Calculated properties

compound	symmetry	case	method	remark	result
Ag2CdSnSe2S2	Fmm2, No. 42	indium substituting for cadmium (InCd)	HSE06 hybrid DFT	-	donor level (0/+) above Ev 0.89 eV; donor ionization energy (0/+) 0.01 eV
Rb2Te3	Pnma, No. 62	selenium substituting for tellurium (SeTe), Wyckoff 4c, x = 0.01, y = 0.25, z = 0.7	r2SCAN+rVV10 with HSE06 band edges	-	transition level (2-/0) above Ev 1.27 eV; transition level (2-/0) below Ec 0.11 eV
Mg2V2O7	P-1	Mg on V's site, site 2i at 0.36 0.29 0.86	r2SCAN with HSE06 band edges	-	donor level (0/+) above Ev 1.51 eV; donor ionization energy (0/+) 2.81 eV; acceptor ionization energy (-/0) 2.22 eV; acceptor level (-/0) below Ec 2.10 eV; double acceptor level (2-/-) above Ev 2.42 eV; double acceptor level (2-/-) below Ec 1.90 eV
HfSiO4	I41/amd	B on Si's site next to Y on Hf's site	HSE06 hybrid DFT	-	acceptor ionization energy (-/0) 1.55 eV; acceptor level (-/0) below Ec 5.69 eV; double acceptor level (2-/-) above Ev 1.61 eV; double acceptor level (2-/-) below Ec 5.63 eV
BaZrN2	P4/nmm	Zr vacancy	HSE06 hybrid DFT	further charges may be stable	double donor level (+/2+) above Ev 0.89 eV; double donor level (+/2+) below Ec 1.18 eV; donor level (0/+) above Ev 1.16 eV; donor ionization energy (0/+) 0.91 eV; transition level (3-/0) above Ev 1.20 eV; transition level (3-/0) below Ec 0.87 eV
Na2CuH3	Cmce, No. 64	samarium substituting for sodium (SmNa), Wyckoff site 8f, x = 0, y = 0.05, z = 0.15	HSE06 hybrid DFT	4f levels left out	double donor level (+/2+) above Ev 1.80 eV; double donor level (+/2+) below Ec 1.85 eV; donor level (0/+) above Ev 2.64 eV; donor ionization energy (0/+) 1.01 eV; acceptor ionization energy (-/0) 3.14 eV; acceptor level (-/0) below Ec 0.51 eV
Bi6WO12	R-3, No. 148	bismuth self-interstitial (Bi_i)	DD-RSH-CAM	-	transition level (+/3+) above Ev 2.43 eV; transition level (+/3+) below Ec 1.41 eV; transition level (-/+) above Ev 2.68 eV; transition level (-/+) below Ec 1.16 eV
GaN	-	hydrogen-hydrogen pair (H_i–H_i)	HSE06 hybrid DFT	-	transition level (0/2+) above Ev 1.81 eV; transition level (0/2+) below Ec 1.39 eV